Simulation summary

1. tetragonal ordered Mg0.5Zn0.5Sr (P4/mmm, tetragonal): vdW-DF2 formation energy -0.24 eV per atom
2. La2Au2AlInGa4 (Pmm2), 2 + 2 superlattice: MACE-MPA-0 (machine-learned potential) formation energy -0.64 eV per atom